Simulation summary

Q: What does SevenNet-0+D3(BJ) (machine-learned potential) give for InGaAl4Se6 (Cm)?
A: The volume of the conventional unit cell is 600.6 Å³ and the number of atoms in the cell is 24.

Task: estimate the PET-MAD-S 1.6 (machine-learned potential) result for Pb<sub>5</sub>Se<sub>2</sub>Te<sub>3</sub> (R3m) (remark: doubtful: it relaxed to a cell whose proportions differ from the given one's by over 8%).
Answer: conventional cell volume (hexagonal axes) 1297 Å³, number of formula units Z 3 and volume per atom 43.22 Å³

Task: estimate the optB88-vdW result for Hg<sub>2</sub>GeSiP<sub>4</sub> (I-4).
Answer: unit cell volume 361.0 Å³, number of formula units Z 2 and volume per atom 22.56 Å³

Task: estimate the r²SCAN result for ordered InP<sub>0.375</sub>As<sub>0.625</sub> (Pm).
Answer: volume of the unit cell 438.8 Å³ and number of atoms in the cell 16

Task: estimate the MACE-MPA-0+D3(BJ) (machine-learned potential) result for cubic SrTiO3 (Pm-3m).
Answer: volume of the conventional unit cell (Z = 1) 60.12 Å³

Q: What does GGA-PBEsol give for Sc<sub>2</sub>Hf<sub>2</sub>O<sub>7</sub> (C2/m)?
A: The cell volume (22 atoms) is 314.9 Å³.

Task: estimate the HSEsol result for LiTlMgTe2 (I-4m2).
Answer: volume of the conventional unit cell 288.4 Å³ and number of atoms in the cell 10

Task: estimate the PET-OMat-S (machine-learned potential) result for CsFe<sub>2</sub>SbP (Cmcm).
Answer: unit-cell volume (Z = 4) 485.4 Å³ and volume per atom 24.27 Å³

Q: What does GGA-PBEsol give for ordered Ga<sub>0.5</sub>Al<sub>0.5</sub>BP<sub>2</sub> (Cm)?
A: The unit-cell volume is 247.4 Å³ and the number of atoms in the cell is 16.

Task: estimate the MACE-MPA-0 (machine-learned potential) result for AlGaO3 (R32).
Answer: cell volume V (hexagonal axes, Z = 6) 280.0 Å³

Q: What does r²SCAN give for brownmillerite Ca<sub>2</sub>MnGaO<sub>5</sub> (Ima2)?
A: The cell volume is 439.2 Å³ and the number of formula units Z is 4.

Q: What does PET-OMat-S+D3(BJ) (machine-learned potential) give for PbCd<sub>5</sub>Se<sub>3</sub>S<sub>2</sub>Te (Cm)?
A: The cell volume V (Z = 2) is 718.0 Å³.